Computed values

| crystal | symmetry | system | functional | remark | result |
|---|---|---|---|---|---|
| SrAu2SiSe4 | I222 | - | r2SCAN+rVV10 | - | ratio of bulk modulus to shear modulus 3.15; vl 2.69 km/s; shear-wave speed cs 1.27 km/s; average elastic wave velocity vm 1.43 km/s; ΘD 144 K; amorphous limit of the lattice thermal conductivity 0.33 W/mK |
| Rh5Ta | Cmmm, no. 65 | - | HSE06 hybrid DFT | without LO-TO splitting | highest phonon wavenumber at q = 0 (without LO–TO splitting) 262 cm^-1 |
| K2NaO3Tl(001) slab | P2_1/c, no. 14 | top layer 2 O, then NaTl, from the bulk band edges | HSE06 hybrid DFT | - | E_vac − E_VBM 5.3 eV |
| ThCr2Si2-type BaCu2S2 | - | holes | r2SCAN+SOC | The undoped crystal's own electrons and holes change the coefficient by 10 μV/K or more up to 10¹⁸ per cm³ at 600 K and up to 10¹⁹ at 900 K, and the second set's often at heavier doping and lower temperature too. Those values, of which some even have their sign reversed, hang on the gap, and on giving electrons and holes the same relaxation time. r2SCAN usually makes a gap too narrow. HSE06 gives these bands a gap of 1.45 eV | Seebeck coefficient S at T = 300 K and doping concentration 1e+18 cm⁻³ 684 μV/K; Seebeck coefficient S at T = 300 K and doping concentration 1e+19 cm⁻³ 487 μV/K; Seebeck coefficient S at T = 300 K and doping concentration 1e+20 cm⁻³ 295 μV/K; Seebeck coefficient S at T = 300 K and doping concentration 1e+21 cm⁻³ 131 μV/K |